First-principles data

Q: What does DFT-r2SCAN give for LiCeMg₂Ge₂ [P-3m1]?
A: The energy above hull is 0.0 meV/atom, the cohesive energy is 3.40 eV/atom, the states at Fermi level is 0.05 per eV per atom, the unenhanced Sommerfeld coefficient is 0.72 mJ/(mol K²) and the density is 4.47 g/cm³.

Q: What does DFT-r2SCAN give for Fe2CoP [I-4]?
A: The energy above hull is 70 meV/atom, the cohesive energy is 4.63 eV/atom, the states at Fermi level is 0.62 per eV per atom, the unenhanced Sommerfeld coefficient is 5.88 mJ/(mol K²) and the density is 7.49 g/cm³.

Task: estimate the DFT-r2SCAN result for BaInPt [C2/m].
Answer: energy above hull 18 meV/atom, cohesive energy 4.18 eV/atom, states at Fermi level 0.63 per eV per atom, unenhanced Sommerfeld coefficient 4.47 mJ/(mol K²), density 8.46 g/cm³ and formation energy with spin-orbit coupling -0.782 eV/atom

Q: What does DFT-r2SCAN give for Sc3RhIr2 [P4/mmm]?
A: The energy above hull is 7 meV/atom, the cohesive energy is 6.40 eV/atom, the states at Fermi level is 0.22 per eV per atom, the unenhanced Sommerfeld coefficient is 3.18 mJ/(mol K²), the density is 10.4 g/cm³ and the formation energy with spin-orbit coupling is -1.094 eV/atom.

Task: estimate the DFT-r2SCAN result for Ca$_2$SrZn [P4mm].
Answer: energy above hull 31 meV/atom, cohesive energy 1.96 eV/atom, states at Fermi level 0.93 per eV per atom, unenhanced Sommerfeld coefficient 8.76 mJ/(mol K²) and density 2.69 g/cm³

Q: What does DFT-r2SCAN give for Ba3Ni4Ge4 [Immm]?
A: The energy above hull is 159 meV/atom, the cohesive energy is 4.04 eV/atom, the states at Fermi level is 0.65 per eV per atom, the unenhanced Sommerfeld coefficient is 16.8 mJ/(mol K²) and the density is 6.52 g/cm³.

Task: estimate the DFT-r2SCAN result for BiPdRh [P4/nmm].
Answer: energy above hull 24 meV/atom, cohesive energy 4.12 eV/atom, states at Fermi level 0.27 per eV per atom, unenhanced Sommerfeld coefficient 1.92 mJ/(mol K²), density 12.31 g/cm³ and formation energy with spin-orbit coupling -0.112 eV/atom

Q: What does DFT-r2SCAN give for La$_3$Rh$_4$Si$_4$ [I$\bar{4}$3m]?
A: The energy above hull is 97 meV/atom, the cohesive energy is 5.74 eV/atom, the states at Fermi level is 0.89 per eV per atom, the unenhanced Sommerfeld coefficient is 23.2 mJ/(mol K²) and the density is 7.24 g/cm³.

Task: estimate the DFT-r2SCAN result for CrPd4Au3 [Pmma].
Answer: energy above hull 27 meV/atom, cohesive energy 3.89 eV/atom, states at Fermi level 0.71 per eV per atom, unenhanced Sommerfeld coefficient 13.36 mJ/(mol K²), density 13.97 g/cm³ and formation energy with spin-orbit coupling -0.131 eV/atom

Task: estimate the DFT-r2SCAN result for Co$_2$Fe$_5$ [R$\bar{3}$m].
Answer: energy above hull 0.0 meV/atom, cohesive energy 4.83 eV/atom, states at Fermi level 0.29 per eV per atom, unenhanced Sommerfeld coefficient 4.76 mJ/(mol K²) and density 8.19 g/cm³

Task: estimate the DFT-r2SCAN result for PdSnTi [P6$_3$/mmc].
Answer: energy above hull 92 meV/atom, cohesive energy 4.56 eV/atom, states at Fermi level 0.56 per eV per atom, unenhanced Sommerfeld coefficient 3.96 mJ/(mol K²), density 8.53 g/cm³ and formation energy with spin-orbit coupling -0.539 eV/atom

Q: What does DFT-r2SCAN give for MoB$_3$ (molybdenum triboride) [R$\bar{3}$m]?
A: The energy above hull is 2 meV/atom, the cohesive energy is 6.39 eV/atom, the states at Fermi level is 0.11 per eV per atom, the unenhanced Sommerfeld coefficient is 1.00 mJ/(mol K²) and the density is 5.83 g/cm³.

Q: What does DFT-r2SCAN give for AlCo$_2$Ir$_2$Mn$_2$Si [P$\bar{4}$m2]?
A: The energy above hull is 37 meV/atom, the cohesive energy is 5.39 eV/atom, the states at Fermi level is 0.33 per eV per atom, the unenhanced Sommerfeld coefficient is 6.24 mJ/(mol K²), the density is 11.06 g/cm³ and the formation energy with spin-orbit coupling is -0.584 eV/atom.

Task: estimate the DFT-r2SCAN result for Au$_4$Ba$_5$Mg$_4$ [I4/m].
Answer: energy above hull 32 meV/atom, cohesive energy 2.88 eV/atom, states at Fermi level 0.74 per eV per atom, unenhanced Sommerfeld coefficient 22.8 mJ/(mol K²), density 6.52 g/cm³ and formation energy with spin-orbit coupling -0.526 eV/atom

Task: estimate the r²SCAN+rVV10 result for La$_4$P$_5$Sr [Immm].
Answer: energy above hull 77 meV/atom, cohesive energy 5.29 eV/atom, states at Fermi level 0.67 per eV per atom, unenhanced Sommerfeld coefficient 15.8 mJ/(mol K²) and density 4.74 g/cm³

Task: estimate the DFT-r2SCAN result for Sn$_2$Sr [R$\bar{3}$m].
Answer: energy above hull 0.0 meV/atom, cohesive energy 3.37 eV/atom, states at Fermi level 0.13 per eV per atom, unenhanced Sommerfeld coefficient 0.96 mJ/(mol K²), density 5.20 g/cm³ and formation energy with spin-orbit coupling -0.602 eV/atom